Simulation summary

formula  symmetry  functional  ΔH_f [eV per atom]
Cs1 O6 Os1 Te1  P4122  HSE06+D3  -1.23